DFT results

- Ru3Al4 (space group Cm): MACE-MPA-0 (machine-learned potential) cell volume V (14 atoms) 204.8 Å³
- InGaAl6P8 (space group #8): DFT-PBEsol cell volume V (32 atoms) 671.4 Å³, volume per atom 20.98 Å³
- Rh12Te5 (space group I4/m): DFT-r2SCAN cell volume V (34 atoms) 557.6 Å³
- SrDyV2O6 (space group #2): r2SCAN+U cell volume V 227.4 Å³, number of formula units Z 2, volume per atom 11.37 Å³
- AgCuZnPbTe4 (space group I-4): PET-MAD-S 1.6 (machine-learned potential) cell volume V 502.5 Å³, number of atoms in the cell 16
- Ag2ZnIn2S5 (space group #8): DFT-r2SCAN cell volume V 469.4 Å³, number of atoms in the cell 20
- HfSi53 (space group #216): DFT-HSE06 cell volume V 4411 Å³, number of formula units Z 4
- BaSiO2S (space group #33): r2SCAN+rVV10 cell volume V 400.8 Å³, number of atoms in the cell 20, volume per atom 20.04 Å³
- NiCu2Au5 (space group P4/mmm): DFT-r2SCAN cell volume V (8 atoms) 121.4 Å³, volume per atom 15.17 Å³
- CsKSiSe2S (space group #12): r2SCAN+rVV10 cell volume V (Z = 4) 769.0 Å³
- Sn3S5Se (space group P3m1): PBE+D3 cell volume V (9 atoms) 215.0 Å³
- Ca3BiPO7 (space group #107): DFT-PBE cell volume V 353.1 Å³, number of atoms in the cell 24
- chalcopyrite MgSnAs2: PET-OMAD-S (machine-learned potential) cell volume V (16 atoms) 441.2 Å³
- Si7Sn (space group I-42m): DFT-HSE06 cell volume V 344.6 Å³, number of formula units Z 2
- NaNiCrF6 (space group #102): PBE+U cell volume V 223.0 Å³, number of atoms in the cell 18, volume per atom 12.39 Å³
- Ta8In (space group #139): DFT (LDA) cell volume V (18 atoms) 316.0 Å³